Simulation summary

Calculations on As1 P1 Sc4 Se2 (space group P2/m) with r²SCAN yield a bulk resistivity times mean free path along the axis where the product is largest of 22.7 ×10⁻¹⁶ Ω m².

Calculations on Ag1 C1 Ti2 Zr1 (space group P4/mmm) with r²SCAN yield a bulk resistivity times mean free path along the axis where the product is largest of 18.3 ×10⁻¹⁶ Ω m².

Calculations on Co1 Cr2 Ir8 (space group C2/m) with r²SCAN yield a bulk resistivity times mean free path along the axis where the product is largest of 22.4 ×10⁻¹⁶ Ω m².

With r²SCAN, we obtain for P5 S1 Sc6 (space group C2/m) a bulk resistivity times mean free path along the axis where the product is largest of 29.9 ×10⁻¹⁶ Ω m².

Calculations on Al3 Cu1 Sc6 (space group P2₁/m) with r²SCAN yield a bulk resistivity times mean free path along the axis where the product is largest of 50.4 ×10⁻¹⁶ Ω m² and a degree of transport spin polarisation of 3 %.

Calculations on Nb2 Sb1 V1 (space group Ama2) with r²SCAN yield a bulk resistivity times mean free path along the axis where the product is largest of 37.6 ×10⁻¹⁶ Ω m².

With r²SCAN, we obtain for Au4 Y1 Zr1 (space group P4/mmm) a bulk resistivity times mean free path along the axis where the product is largest of 52.8 ×10⁻¹⁶ Ω m².

With r²SCAN, we obtain for CaPd3P (space group Aea2) a bulk resistivity times mean free path along the axis where the product is largest of 31.4 ×10⁻¹⁶ Ω m².

Calculations on Pd3 Pt2 Sr1 (space group P6/mmm) with r²SCAN yield a bulk resistivity times mean free path along the axis where the product is largest of 15.0 ×10⁻¹⁶ Ω m².

Calculations on Mg17 Sr2 (space group R-3m) with r²SCAN yield a bulk resistivity times mean free path along the axis where the product is largest of 19.8 ×10⁻¹⁶ Ω m².

Calculations on Co2Sb3 (space group R-3c) with r²SCAN yield a bulk resistivity times mean free path along the axis where the product is largest of 26.3 ×10⁻¹⁶ Ω m² and a degree of transport spin polarisation of 45 %.

Calculations on Au1 O2 Pd1 (space group P6₃/mmc) with r²SCAN yield a bulk resistivity times mean free path along the axis where the product is largest of 141 ×10⁻¹⁶ Ω m².

With r²SCAN, we obtain for Ag1 Ca2 Sn5 (space group I-42m) a bulk resistivity times mean free path along the axis where the product is largest of 25.6 ×10⁻¹⁶ Ω m².

With r²SCAN, we obtain for NbNi5Cu2 (space group I4/mmm) a bulk resistivity times mean free path along the axis where the product is largest of 21.5 ×10⁻¹⁶ Ω m².

With r²SCAN, we obtain for MnNi2Ga2 (space group P-3m1) a bulk resistivity times mean free path along the axis where the product is largest of 10.7 ×10⁻¹⁶ Ω m² and a degree of transport spin polarisation of 34 %.

With r²SCAN, we obtain for Co5 Cu1 Zr6 (space group Immm) a bulk resistivity times mean free path along the axis where the product is largest of 14.8 ×10⁻¹⁶ Ω m² and a degree of transport spin polarisation of 59 %.